With hybrid DFT (HSE06), we obtain for tin interstitial migration in 3C-SiC (+4 charge state) (remark: this method missed its lab check) a migration energy for three-dimensional diffusion of 5.00 eV.
Calculations on La2Fe2C2N (C2/m) with DFT (r2SCAN) yield a net magnetic moment μ of 0.0 μB/atom.